DFT results

Crystal & Symmetry & Functional & ⟨ε$_∞$⟩ & Mean static relative permittivity ε$_s$ & Average polar phonon energy [meV] & Mean phonon frequency [meV] \\
\hline
ordered Hf$_{0.75}$Zr$_{0.25}$O$_2$ & #2 & r2SCAN & 4.60 & 17.7 & 81 & 46 \\